We ran AM05+SOC on NbRuCoTi [#216] (remark: not the ground state) and found that its magnetic moment is 1.53 μB per formula unit.
We ran hybrid DFT (HSE06) on ScCr2AlO6 [R3] and found that its magnetic moment is 6.0 μB per formula unit.
We ran DFT (PBEsol) on FePdP [#129] and found that its magnetic moment is 0.00 μB per formula unit.
We ran r2SCAN+rVV10 on Mg3SiO4F2 [Pnma] and found that its magnetic moment is 0.00 μB per formula unit.
When SrCu(SO3)2 [#15] is calculated with r2SCAN+U, the magnetic moment is 0.00 μB per formula unit.
When Ti5N4 [I4/m] is calculated with DFT (r2SCAN) (remark: the magnetic order is undecided), the magnetic moment is 0.00 μB per formula unit.
We ran DFT (r2SCAN) on ZrRu2O6 [#136] and found that its magnetic moment is 0.00 μB per formula unit.
We ran r2SCAN+rVV10 on SbAsTe2Se [#62] and found that its magnetic moment is 0.00 μB per formula unit.
When TlMn4Ni3O12 [#204] is calculated with DFT (r2SCAN) (remark: another spin order may be lower), the magnetic moment is 18.94 μB per formula unit.
When Au4Ti5N4 [#166] is calculated with DFT (r2SCAN), the magnetic moment is 0.00 μB per formula unit.
When Ni2RuSe4 [#2] is calculated with DFT (r2SCAN), the magnetic moment is 0.00 μB per formula unit.
We ran r2SCAN+U on BaNi2SiO6 [#13] (remark: the magnetic order is undecided) and found that its magnetic moment is 0.56 μB per formula unit.
When BaNi4O8 [R-3m] is calculated with r2SCAN+U, the magnetic moment is 0.00 μB per formula unit.
When BaB2O4 [P-1] is calculated with DFT (r2SCAN), the magnetic moment is 0.00 μB per formula unit.
We ran DFT (r2SCAN) on Ca3CdZr2Ti2O12 [#77] and found that its magnetic moment is 0.00 μB per formula unit.
We ran r2SCAN+U+rVV10 on CuN4O10 [#11] and found that its magnetic moment is 0.00 μB per formula unit.
We ran DFT (r2SCAN) on MnFeSe2 [P-4m2] and found that its magnetic moment is 9.0 μB per formula unit.
We ran SCAN on CeB6 (cerium hexaboride) [#221] (remark: in its own antiferromagnetic order) and found that its magnetic moment is 0.00 μB per formula unit.
When Mn2AlGe [#123] is calculated with DFT (r2SCAN), the magnetic moment is 0.00 μB per formula unit.
When Y4B [Pmma] is calculated with DFT (r2SCAN) (remark: the magnetic order is undecided), the magnetic moment is 2.42 μB per formula unit.
When MnRh4AgGa2 [#123] is calculated with DFT (r2SCAN), the magnetic moment is 0.00 μB per formula unit.
We ran r2SCAN+rVV10 on LiSbS2 [#92] and found that its magnetic moment is 0.00 μB per formula unit.
When KAgCl3 [#87] is calculated with HSEsol, the magnetic moment is 0.00 μB per formula unit.
When α-silver antimony sulfide [#15] is calculated with r2SCAN+D4, the magnetic moment is 0.00 μB per formula unit.
When HfPd2Co [P4/mmm] is calculated with MS2 (remark: other calculations of this phase find no net moment), the magnetic moment is 0.85 μB per formula unit.
We ran DFT (r2SCAN) on Pt6InGa5 [#59] and found that its magnetic moment is 0.00 μB per formula unit.
We ran AM05 on Ruddlesden-Popper Sr3Fe2O6 (remark: not the ground state) and found that its magnetic moment is 8.50 μB per formula unit.
We ran r2SCAN+U on Ni3Ga2GeO8 [#198] (remark: the magnetic order is undecided) and found that its magnetic moment is 0.00 μB per formula unit.
When Ca2NiO4 [Cmce] is calculated with DFT (r2SCAN), the magnetic moment is 0.00 μB per formula unit.
When MgIn8Pb2 [I4/mmm] is calculated with DFT (PBEsol), the magnetic moment is 0.00 μB per formula unit.
When HfTa2Fe [#123] is calculated with DFT (r2SCAN) (remark: another spin order may be lower), the magnetic moment is 0.82 μB per formula unit.
When Ta4Fe4Si7 [#139] is calculated with r2SCAN+rVV10, the magnetic moment is 0.00 μB per formula unit.